Calculated properties

With r²SCAN+rVV10, we obtain for orthorhombic Ca3VN3(100) covered by monoclinic La2SiO5(100) an interfacial work of separation of 1.02 J/m^2, a minimum distance across the interface d_min of 2.28 Å and an interface dipole of -0.498 eV.

Calculations on tetragonal InGaSb2(001) [zincblende (100)] covered by cubic ScPt3(100) with r²SCAN+rVV10 (remark: this method failed a lab check: work of separation) yield an interfacial work of separation of 2.90 J/m^2.

Calculations on tetragonal LuPO4(100) covered by hexagonal MoSe2(0001) with r²SCAN+rVV10 yield an interfacial work of separation of 0.384 J/m^2, a minimum distance across the interface d_min of 3.04 Å and an interface dipole of -0.0665 eV.

With r²SCAN+rVV10, we obtain for tetragonal AgAuF4(110) covered by cubic GaP(110) an interfacial work of separation of 1.64 J/m^2, a minimum distance across the interface d_min of 1.60 Å and an interface dipole of -1.05 eV.

With r²SCAN+rVV10, we obtain for I41/a HfGeO4(001) on R-3c InBO3(10-14) an interfacial work of separation of 1.22 J/m^2, a minimum distance across the interface d_min of 1.95 Å and an interface dipole of -0.15 eV.

With r²SCAN+rVV10, we obtain for trigonal AgScSe2(0001) covered by monoclinic Ni3Sn4(20-1) (remark: this method failed a lab check: work of separation) an interfacial work of separation of 1.49 J/m^2.

Calculations on Fm-3m Xe(111) on Pnma Ca3SiO(110) with r²SCAN+rVV10 yield an interfacial work of separation of 0.11 J/m^2, a minimum distance across the interface d_min of 3.69 Å and an interface dipole of -0.62 eV.

With r²SCAN+rVV10, we obtain for rhombohedral MgCN2(01-12) covered by face-centered cubic Rh(100) (remark: this method failed a lab check: work of separation) an interfacial work of separation of 1.14 J/m^2.